DFT results

Calculations on the (100) surface of Fe3Ir (space group Pmmn) (8.0 Å film) with LDA (remark: doubtful: it includes the strain energy of another functional's geometry) yield a surface energy of 3.29 J/m2.
Calculations on the (21-1) ScGaTi4Nb2O16 surface (space group No. 3) with r2SCAN yield a surface energy of 1.05 J/m2.
With r2SCAN, we obtain for the (130) Sc3IrO surface (space group No. 63) (Ir-terminated, with Sc beneath) a surface energy of 1.28 J/m2.
Calculations on the (110) ZrNbMn2 surface (space group No. 225) (t_film = 8.7 Å) with LDA (remark: doubtful: it includes the strain energy of another functional's geometry) yield a surface energy of 3.52 J/m2.
With r2SCAN+D4, we obtain for the (10-2) Nb2VS9 surface (space group No. 11) a surface energy of 0.34 J/m2.
With r2SCAN, we obtain for the (010) Ca3Pt4Si4 surface (space group No. 71) (Ca3Pt4Si4-terminated, with Ca3Pt4Si4 beneath) a surface energy of 1.11 J/m2.
Calculations on the (310) Na3OBr antiperovskite surface with r2SCAN yield a surface energy of 0.54 J/m2.
With SevenNet-l3i5 (machine-learned potential), we obtain for the (001) η-AuSn4 surface (space group No. 68) (t_film = 6.5 Å) a surface energy of 0.26 J/m2.
With r2SCAN+rVV10, we obtain for the (100) surface of CuPt2O3 (space group Cccm) a surface energy of 1.61 J/m2.
Calculations on the (001) surface of ThCr2Si2-type BaRu2As2 (space group I4/mmm) (ending in half a plane of Ba over As) with r2SCAN yield a surface energy of 0.69 J/m2.
Calculations on the (113) surface of Fe3Co4Ga (space group P4/mmm) with r2SCAN yield a surface energy of 2.62 J/m2.
Calculations on the (011) surface of Na5InSe4 (space group Pbca) with r2SCAN+rVV10 yield a surface energy of 0.43 J/m2.
With r2SCAN, we obtain for the (20-1) Y2Mn2B2C surface (space group No. 12) (B-terminated, with Mn beneath) a surface energy of 1.98 J/m2.
Calculations on the (02-21) surface of Cs4CaI6 (space group R-3c) with r2SCAN+rVV10 yield a surface energy of 0.24 J/m2.
Calculations on the (10-12) ScHfSn surface (space group No. 194) with PBEsol yield a surface energy of 1.46 J/m2.
Calculations on the (10-11) MnFeGa surface (space group No. 194) with r2SCAN yield a surface energy of 1.81 J/m2.